DFT results

- Rh4CuNiAl6 (C2/m): r2SCAN density 7.408 g/cm³, mean nearest-neighbor separation 2.547 angstrom, cell length a 8.399 angstrom, cell parameter along the b axis 5.895 angstrom, c-axis length 6.766 angstrom, β (conventional cell) 111.4 °
- Mg2Pd5Si (Pbam): r2SCAN atomic volume 15 Å^3/atom
- Ba2In3Sn2 (C2/m): r2SCAN EFG tensor eigenvalue V_zz for Ba 4.51 ×10²¹ V/m², asymmetry parameter η of the Ba EFG tensor 0.47, modulus of the barium nuclear quadrupole coupling e²Qq/h 25.8 MHz, highest Ba NQR frequency 13.3 MHz, EFG tensor eigenvalue V_zz for Sn -9.55 ×10²¹ V/m², asymmetry parameter η of the Sn EFG tensor 0.40
- KLaSiSe4 (P21): r2SCAN and r2SCAN+rVV10 (remark: signs depend on the cell's orientation) electronic contribution to the Pockels coefficient r32 0.49 pm/V, electronic contribution to the Pockels coefficient r12 0.42 pm/V, electronic contribution to the Pockels coefficient r22 -0.76 pm/V, electronic contribution to the Pockels coefficient r52 -0.03 pm/V, electronic contribution to the Pockels coefficient r61 0.44 pm/V, electronic contribution to the Pockels coefficient r43 0.39 pm/V
- MnTiSb2O8 (Cmmm): r2SCAN+U occupation n_5p per Sb atom 1.0, mean energy of the filled antimony 5p states measured from the valence band edge -6.55 eV, occupation n_2p per O atom 5.0, mean energy of the filled oxygen 2p states measured from the valence band edge -4.32 eV
- Zn5SSe4 (I4/mmm): MACE-MPA-0 (machine-learned potential) C44 39.34 GPa, ν_VRH 0.282, polycrystalline longitudinal elastic wave velocity v_l 4.448 km s⁻¹, polycrystalline transverse sound velocity 2.450 km s⁻¹, Debye temperature from elastic wave velocities 306.0 K
- MgMnFeO4 (P4122): r2SCAN+U mean Bader atomic volume of magnesium 5.3 Å3, mean Bader atomic volume of manganese 7.8 Å3, mean Bader atomic volume of iron 7.6 Å3, mean Bader atomic volume of oxygen 13.8 Å3
- Ga5I4Br (I4): r2SCAN+rVV10 d_NN(Ga–Br) 2.94 angstrom, d_NN(Ga–I) 3.21 angstrom
- InSe (0001) (P-6m2)/CaO (100) stack: r2SCAN+rVV10 work of separation W_sep 0.35 J/m2, minimum interfacial distance 3.19 angstrom, interface dipole potential step ΔV 0.27 eV
- Co2CrV3(PO4)6 (P1): r2SCAN+U shifted to the HSE06 gap calculated onset–gap separation (E_onset − E_gap) 0.01 eV, direct optical absorption onset E_onset at 10 μm⁻¹ 1.53 eV, direct optical absorption coefficient α at λ = 589 nm 1.3 per μm, ideal solar conversion efficiency of a 0.5 micron thick PV cell without phonon-assisted absorption 23.4 %
- La5Ir2Sb (Fmmm), neutral lanthanum vacancy (3-fold site), relative to the pure elements, supercell of 32 atoms: OFR2 (remark: doubtful: it includes the strain energy of another functional's geometry) E_f 1.9 eV
- CaAgMnCl6 (P-31c): r2SCAN+U electronic density of states at the Fermi level N(E_F) 0.23 per eV per atom
- Sr2PdAuAl4 (Amm2): r2SCAN atomic volume 23 Å^3/atom
- TmNiSb (110)/K3Bi (10-10) heterostructure: r2SCAN+rVV10 with HSE06 band edges (remark: 4f levels left out) conduction band discontinuity ΔE_c (positive if higher in TmNiSb) 0.81 eV
- MoTa2NbC4 (P4/mmm): r2SCAN+rVV10 (remark: doubtful: it includes the strain energy of another functional's geometry) ΔE_f -0.5 eV/atom
- RbC3O3 (C2/m): r2SCAN highest lattice vibrational frequency 1677 cm-1, centroid of the phonon DOS 599 cm-1, Debye temperature Θ_D based on the mean phonon frequency ⟨ω⟩ 1149 K, maximum phonon gap 202 cm-1, ZPVE 111.4 meV/atom, constant-volume specific heat (Cv, 298 K) 0.619 J/g·K